Simulation summary

Formula & Symmetry & Case & Method & Calculated min. direct gap [eV] & experimental value \\
\hline
B1 thallium chloride & - & (110) plane strained biaxially by +2% & DD-r2SCANH & 3.713 & unstrained TlCl (CsCl structure, Pm-3m): smallest direct gap = 3.41 eV (4.2 K, X6+ to X6-) \\
γ-InSe & R3m & - & evGW0@r2SCAN & 1.379 & smallest direct gap = 1.35 eV (rhombohedral) \\
ScInAl2N4 & Cm & - & HSE06 & 3.427 & - \\
Hf3SSe3Te2 & Cm & (100) plane strained biaxially by -0.8% & HSE06+D3(BJ) & 0.605 & - \\
HgBi2F8 & C2/m & - & MGGAC & 4.199 & - \\
Zn5S3Se2 & R3m & - & GW (G0W0 from PBEsol) & 2.547 & - \\
YAgSn2S4 & P2/m & +2% [001] uniaxial strain, lateral dimensions fixed & TASK & 1.687 & - \\
Hf3S3Se2Te & R3 & - & DD-RSH-CAM & 2.042 & - \\
Cd5HgS6 & P3m1 & - & SOGGA11-X & 3.424 & - \\
CsRbV2N4 & F-43m & - & DD-RSH-CAM & 1.408 & - \\
CsAs4N3O6 & P6/mmm & - & r2SCAN+rVV10 & 3.703 & - \\
ordered Sn0.25Si0.75O2 & C2 & - & PBEsol & 3.680 & - \\